Formula  Symmetry  Case  measured  Method  Remark  Result
YHfNO2  I212121  -  -  DFT-HSE06  -  calculated smallest valence-to-conduction band gap at the same k-point 4.249 eV; m_h* (harmonic average over directions) 0.964 m_e
C26H22Br2N2O4  P-1  -  -  r²SCAN+rVV10 shifted to the HSE06 gap  -  lowest photon energy with direct absorption coefficient α_dir ≥ 1 μm⁻¹ 4.51 eV; calculated blueshift of the absorption onset from the bandgap 0.07 eV; lowest photon energy with direct absorption coefficient α_dir ≥ 10 μm⁻¹ 4.54 eV; α_dir(589 nm) 0.00 per μm; ideal solar cell efficiency for a 0.5 μm thick absorber with direct absorption only 0.0 %
Ni2HfGa  Fm-3m  -  -  B3LYP  -  ΔE_f -0.55 eV/atom
Ag2SeO3  P21/c  -  density = 5.93 g/cm³ (298 K)  DFT-r2SCAN  -  E above hull 0.0 meV/atom; cohesive energy (E_coh) 3.36 eV/atom; calculated density 6.53 g/cm^3
Sc2NiIn8  P4/mmm  -  -  DFT-r2SCAN  -  compression modulus 72 GPa
Sc6AsS5  C2/m  -  -  DFT-r2SCAN  -  density of states at the Fermi level 0.50 per eV per atom
NaSmSe2  R-3m  Na on Sm's site  -  r²SCAN+rVV10 with HSE06 band edges  further charges may be stable  N_unpaired (excluding 4f, q = 0) 0.00; N_unpaired (excluding 4f, q = -1) 1; N_unpaired (excluding 4f, q = -2) 0.00
Cd2CP2O6Cl2·5H2O  P-1  -  -  r²SCAN+rVV10  -  44 component of the elastic stiffness tensor in Voigt notation 9.7 GPa; 55 component of the elastic stiffness tensor in Voigt notation 9.6 GPa; 66 component of the elastic stiffness tensor in Voigt notation 16.7 GPa; 14 component of the elastic stiffness tensor in Voigt notation -0.1 GPa; 15 component of the elastic stiffness tensor in Voigt notation 0.3 GPa; 16 component of the elastic stiffness tensor in Voigt notation 5.2 GPa
KTaV2O8  Pnma  -  -  DFT-r2SCAN  -  E above hull 0.0 meV/atom; cohesive energy (E_coh) 6.13 eV/atom; calculated density 4.10 g/cm^3; formation energy E_f calculated with spin–orbit coupling (SOC) -2.722 eV/atom
MAX-phase Mo2GaC  -  substitutional B on the C site (BC), sublattice concentration 1/8  -  DFT-r2SCAN  -  unit-cell edge length a 3.067 Å; c 13.04 Å; mean dopant–neighbour distance over the 6 closest atoms 2.150 Å; change in average atomic volume 0.321 %
Ta5Co  C2/m  -  -  DFT-r2SCAN  metallic, and in good metals electrons carry most of the heat  bulk modulus divided by modulus of rigidity 2.62; speed of sound (longitudinal) 4.39 km/s; S-wave velocity V_S 2.21 km/s; average elastic wave velocity v_m 2.48 km/s; Debye temp. 288 K; theoretical minimum κ_L 0.75 W m⁻¹ K⁻¹
HfTi2C  C2/m  -  -  DFT-r2SCAN  -  current spin polarization P (majority minus minority) 0.00 %; smallest unscreened plasma frequency for any polarisation direction 1.96 eV; largest plasma energy ħω_p along any direction 2.38 eV; resistivity–MFP product 23.4 10⁻¹⁶ Ω m²; resistivity–mean free path product along the most favorable axis 18.8 10⁻¹⁶ Ω m²; ρλ along the worst axis 28.7 10⁻¹⁶ Ω m²